Calculated properties

* 4H-AgI: r2SCAN+D4 density 6.01 g/cm^3, formation energy ΔEcp relative to the most competing phases -88 meV/atom; vs experiment: AgI (phase not stated): density = 5.68 g/cm³ (298 K)